Calculated properties

Task: estimate the r²SCAN with HSE06 band edges result for a Ga antisite on the In site in Ba2InGaO5 (space group Imma).
Answer: trap level E_t − E_v (+/0) 0.28 eV and donor ionization energy (+/0) 2.63 eV

Q: What does r²SCAN+rVV10 give for Tl3Ca2PaSe6 (space group C2/m)?
A: The hole effective mass at 4° from the normal to the ab plane is 0.34 m0, the m_h* (4° from a) is 0.96 m0 and the effective hole mass parallel to b is 1.1 m0.